First-principles data

crystal & space group & functional & unit cell volume (8 atoms) [Å³] \\
\hline
orthorhombic Co$_{2}$GeSi & Pmma & SevenNet-l3i5 (machine-learned potential) & 96.35 \\